P4/mcc TaTe4(100)/Fm-3m RbCl(100) by r2SCAN+rVV10 -> shortest film–substrate distance 3.61 Å, interface dipole (ID) 0.29 eV
Hg1 Pt1 Ti1 (space group P4/nmm) by GGA-PBEsol -> lowest zone-center optical phonon frequency (negative if imaginary) 48.87 cm-1